Zr2O3 (Pmc21) by PBEsol → total spin moment per formula unit 0.00 μB
Br3CoCs (P63/mmc) by r2SCAN (remark: other calculations of this phase find no net moment) → net moment 3.0 μB/formula unit
BaCo4O7 (P63/m) by HSE06 (remark: not the ground state) → net magnetisation 8.00 μB per formula unit
CoCu3 (P4/nmm) by r2SCAN+rVV10 (remark: another spin order may be lower) → magnetic moment 1.73 μB/formula unit